First-principles data

The Ag interstitial (Ag_i) in D022 titanium trialuminide was studied in DFT (r2SCAN), where its effective volume of one added silver atom equals 25.4 Å^3 and its change in the cell's net magnetic moment due to a single silver interstitial equals 0.00 μ_B.